First-principles data

compound  symmetry  case  method  result
Mg2ZnTeS2  Cmc2_1  Cu atom occupying a Zn lattice site  the study of a defect (r2SCAN, against HSE06's band edges)  defect's formation energy in mid-gap, under the growth that favours it 0.45 eV
alpha-Zn3(PO4)2  C2/c  -  DFT-r2SCAN  rms displacement along one axis at 0 K (Zn) 0.046 Å; rms displacement along one axis at 0 K (P) 0.042 Å; rms displacement along one axis at 0 K (O) 0.061 Å
MoCoGe  Pnma  -  DFT-r2SCAN  magnetisation 0.29 T; spin polarisation at Fermi level 36 %
NaAg2TcCl8  P2/m  -  DFT-HSE06  theoretical least direct gap 0.32 eV